Simulation summary

Fe3MnBi4O12 (P1) was studied in r2SCAN+U, where its magnetic moment equals 1.0 μB/formula unit.
Within r2SCAN+rVV10, ReNa2Cl6 (Fm-3m) is found to have a magnetic moment of 0.00 μB/formula unit.
AlBa4Li3P2 (R3m) was studied in BEEF-vdW, where its magnetic moment per formula unit equals 0.71 μB.
Within r²SCAN, Cu3Pd6Fe (P2_1/m) is found to have a magnetic moment per formula unit of 0.00 μB.
Fe4LuGe2 (P4_2/mnm) was studied in WC, where its total magnetic moment equals 3.83 μB/formula unit.
Hf8C5 (R-3m) was studied in r²SCAN, where its total magnetic moment per formula unit equals 0.00 μB.
Within rSCAN, MnLiAs (P4/nmm) is found to have a total magnetic moment of 0.00 μB per formula unit.
Within r²SCAN, Pt2Re2B (P6_3/mmc) is found to have a total magnetic moment of 0.00 μB per formula unit.
Within r²SCAN, HfV2SnS8 (Pm) (remark: another spin order may be lower) is found to have a net magnetic moment of 2.00 μB per formula unit.
SnMg2SiP4 (I-4) was studied in r²SCAN, where its magnetic moment equals 0.00 μB per formula unit.
PtVS4 (P2/m) was studied in r²SCAN (remark: another spin order may be lower), where its total magnetic moment equals 1.13 μB per formula unit.
LuCsSe2 (P-6m2) was studied in r2SCAN+rVV10, where its total spin moment per formula unit equals 0.00 μB.
PtCoAl (P-62m) was studied in GGA-PBEsol (remark: another spin order may be lower), where its net magnetic moment per f.u. equals 1.13 Bohr magnetons.
Rh3EuGe2 (Imma) was studied in PBE+U (remark: another spin order may be lower), where its net magnetic moment equals 6.95 μB per formula unit.
Within r²SCAN, TiFeRhSn (F-43m) is found to have a total spin moment of 0.00 μB/formula unit.
Rh2Au3 (I4/mmm) was studied in WC (remark: another spin order may be lower), where its net moment equals 1.41 μB/formula unit.